First-principles data

palladium cobaltate delafossite by r2SCAN+U -> net magnetic moment μ 0.0 μB per atom
Sn₆Fe₆Zr [P6/mmm] by r2SCAN meta-GGA -> elastic shear modulus 67.0 GPa, elastic modulus 168 GPa, lateral contraction ratio ν 0.26, ρ_calc 8.50 g/cm^3, hydrostatic bulk modulus 114 GPa, universal anisotropy 0.28
Zn₂MgSe₂Te (010) [Cm], 6.2 Å thick film by HSE06 hybrid DFT -> computed electronic band gap 3.1 eV
cubic Laves phase Al₂Lu by r2SCAN meta-GGA -> nearest-neighbour spacing d(Al–Al) 2.72 Å, first-neighbor distance r(Lu–Al) 3.19 Å
InGaP2 [Cmmm], 3 + 3 superlattice by HSE06 hybrid DFT -> volume 24 A^3/atom
CrSiSe₃ [R3̄] by r2SCAN+rVV10 -> formation energy relative to the convex hull 0.0 meV/atom, cohesive energy per atom 4.00 eV per atom, ρ_calc 4.78 g/cm^3
WVCl₆ [P3̄1m] by r2SCAN+U+rVV10 (remark: the magnetic order is undecided) -> maximum magnetic moment on an individual atom 1.89 μ_B, μ_0M 0.00 T
Sc2RuZn2 [I4/mmm] by r2SCAN meta-GGA -> formation energy from the elements -0.5 eV per atom
rock-salt lanthanum monosulfide [Fm3̄m] by r2SCANh -> elastic tensor component C33 204 GPa, elastic tensor component C44 24.3 GPa, elastic tensor component C66 24.3 GPa
monoclinic lutetium oxide [C2/m] by r2SCAN meta-GGA -> ⟨V_Bader⟩(Lu) 11.8 Å³, ⟨V_Bader⟩(O) 13.5 Å³
Tl6SeI4 [P4/mnc] by revTPSS -> formation energy from the elements -0.6 eV per atom [expt.: formation enthalpy = -609.7 kJ/mol (298 K, EMF)]
Mg6In5Al [Immm] by r2SCAN meta-GGA -> stiffness matrix element C44 17.0 GPa, stiffness matrix element C55 23.2 GPa, stiffness matrix element C66 17.9 GPa
In2O(PO4) [P-1] by r2SCAN meta-GGA -> total (electronic + ionic) dielectric constant 12
Ho2SiO4S [Pbcm] by r2SCAN meta-GGA -> one-dimensional rms displacement of Ho atoms at 298 K 0.068 Å, one-dimensional rms displacement of Si atoms at 298 K 0.059 Å, one-dimensional rms displacement of O atoms at 298 K 0.075 Å, one-dimensional rms displacement of S atoms at 298 K 0.090 Å
MnTl₂K₂Cl₆ [C2/m] by r2SCAN+U+rVV10 -> electron effective mass 1.70 m₀
Sc₂YCs₃Te₆ [C2/m] by r2SCAN+rVV10 -> volume 37 A^3/atom
hexagonal GaMn₃ (101̄0), MnGa termination above 2 Mn by r2SCAN meta-GGA -> shift of the outer Mn atoms toward the vacuum, relative to the slab midplane -0.03 Å, shift of the outer Ga atoms toward the vacuum, relative to the slab midplane -0.07 Å
HfFe₂Ba₃O₉ [P3̄m1] by r2SCAN+U -> net magnetic moment μ 0.5 μB per atom
Sn₃PtPd₁₂ [P4/mmm] by r2SCAN meta-GGA -> free-carrier plasma energy without interband screening 2.58 eV, lowest bare plasma energy over all polarisations 2.14 eV, −Re(ε)/Im(ε) at a wavelength of 633 nm 0.31, absorptance averaged over the solar spectrum in the opaque limit 34 %, T_lum (film thickness 10 nm) 19 %, hyperbolic bandwidth 0.00 eV
AuCoSe₂ [R3̄m], hole carriers by r2SCAN + SOC (remark: The undoped crystal's own electrons and holes change the coefficient by 10 μV/K or more up to 10²⁰ per cm³ at 300 K, up to 10²⁰ at 600 K and up to 10²¹ at 900 K, and the second set's often at heavier doping and lower temperature too. Those values, of which some even have their sign reversed, hang on the overlap, and on giving electrons and holes the same relaxation time. r2SCAN can close a real gap. HSE06 gives these bands a gap of 0.36 eV) -> Seebeck coefficient at 600 K and a carrier concentration of 1e+18 cm⁻³ -86 μV/K, Seebeck coefficient at 600 K and a carrier concentration of 1e+19 cm⁻³ -84 μV/K, Seebeck coefficient at 600 K and a carrier concentration of 1e+20 cm⁻³ -58 μV/K, Seebeck coefficient at 600 K and a carrier concentration of 1e+21 cm⁻³ 59 μV/K
MnNiSbO₆ [P3̄1c] by HSE06 hybrid DFT -> computed electronic band gap 0.0 eV
Ca₈SrAs₆ [R3̄], interstitial H atom, in the growth regime where the defect forms most readily by r2SCAN+rVV10 with HSE06 band edges -> formation energy for E_F in the middle of the band gap 1.07 eV
Mg5HfIn6 [Immm] by r2SCAN meta-GGA -> DOS at the Fermi level 0.40 per eV per atom
AlNiTi₄ [I422] by DFT (PBEsol) -> lowest optical phonon frequency at Γ (imaginary shown as negative) -35.55 1/cm